## gamma-CuI
DFT-HSE06 results
theoretical electronic band gap: 2.7 eV
lab value: band gap = 3.1 eV (γ, direct)

## (11-20) NiFe surface (space group R-3m), 8.7 Å slab
DFT-PBEsol results
mean nearest-neighbour distance: 2.404 Å
slab thickness between the outermost nuclei: 7.351 Å
closest atom–atom distance: 2.369 Å